With PBE, we obtain for fcc La in Fm-3m a bulk modulus B<sub>0</sub> of 25 GPa. Experiment gives La (Fm-3m) a bulk modulus of 23.1 GPa (fcc).
With r2SCAN, we obtain for TiFe<sub>4</sub>P<sub>12</sub> (titanium iron phosphide) in #204 a bulk modulus B<sub>0</sub> of 158 GPa.
Calculations on Mg2AgAu in P4/mmm with PBEsol yield a bulk modulus B<sub>0</sub> of 84 GPa.
Calculations on TaVN<sub>2</sub> (tantalum vanadium nitride) in #25 with PET-OMat-S (machine-learned potential) yield a bulk modulus B<sub>0</sub> of 332 GPa.
With PET-MAD-S 1.6 (machine-learned potential), we obtain for ScCu2 in I4/mmm a bulk modulus B<sub>0</sub> of 100 GPa.
Calculations on intermetallic TiTaWAl<sub>5</sub> in #123 with PBEsol yield a bulk modulus B<sub>0</sub> of 141 GPa.
Calculations on YAu2Sn in Fm-3m with PET-OMAD-S (machine-learned potential) yield a bulk modulus B<sub>0</sub> of 96 GPa.
With PET-MAD-S 1.6 (machine-learned potential), we obtain for TiNbC (titanium niobium carbide) in #156 (remark: doubtful: the cell is unstable against strain in DFT) a bulk modulus B<sub>0</sub> of 166 GPa.
With r2SCAN, we obtain for intermetallic Gd<sub>2</sub>Ir<sub>5</sub>Be<sub>2</sub>Sn in #127 a bulk modulus B<sub>0</sub> of 187 GPa.
With r2SCAN+rVV10, we obtain for Hg<sub>3</sub>UO<sub>6</sub> (mercury uranium oxide) in #148 a bulk modulus B<sub>0</sub> of 64 GPa.
Calculations on rock-salt strontium sulfide in #225 with PBE yield a bulk modulus B<sub>0</sub> of 49 GPa. Measurements on SrS (Fm-3m) find a bulk modulus of 58 GPa.
With vdW-DF-cx, we obtain for HfPtSi (hafnium platinum silicide) in #216 a bulk modulus B<sub>0</sub> of 182 GPa.
Calculations on Rb3KI4 in Pm-3m with PET-OMAD-S (machine-learned potential) yield a bulk modulus B<sub>0</sub> of 11 GPa.
Calculations on intermetallic TaTiMo<sub>2</sub> in #225 with r2SCAN yield a bulk modulus B<sub>0</sub> of 208 GPa.
Calculations on intermetallic YNi<sub>3</sub> in #166 with PBE yield a bulk modulus B<sub>0</sub> of 133 GPa.
With r2SCAN, we obtain for intermetallic RbTi<sub>3</sub>PbBi<sub>4</sub> in #191 a bulk modulus B<sub>0</sub> of 25 GPa.
With PBE, we obtain for Sc<sub>3</sub>Ni<sub>4</sub>Si<sub>4</sub> (scandium nickel silicide) in #71 a bulk modulus B<sub>0</sub> of 141 GPa.
Calculations on WO2Cl2 in Fmm2 (no spin) with r2SCAN+rVV10 yield a bulk modulus B<sub>0</sub> of 33 GPa.
With MACE-MPA-0 (machine-learned potential), we obtain for HfSnSi<sub>2</sub>O<sub>8</sub> in #119 a bulk modulus B<sub>0</sub> of 205 GPa.
Calculations on intermetallic V<sub>3</sub>W in #225 with PET-OMAD-S (machine-learned potential) yield a bulk modulus B<sub>0</sub> of 196 GPa.
With r2SCAN+rVV10, we obtain for BaPtC2 in P4/nmm a bulk modulus B<sub>0</sub> of 69 GPa.
Calculations on Cs2AgBiCl6 double perovskite in Fm-3m with PBEsol yield a bulk modulus B<sub>0</sub> of 30 GPa.
With PBEsol, we obtain for NbO in Pm-3m (at 3 GPa) a bulk modulus B<sub>0</sub> of 279 GPa.
With r2SCAN, we obtain for Li<sub>7</sub>H<sub>3</sub>O<sub>2</sub> in #139 a bulk modulus B<sub>0</sub> of 47 GPa.